Simulation summary

Compound, Space group, Theory, ρλ product along the least favorable axis [×10⁻¹⁶ Ω m²], Degree of spin polarization of the current [%]
orthorhombic FeCo2Ni, "Cmme, #67", DFT-r2SCAN, 9.92, 72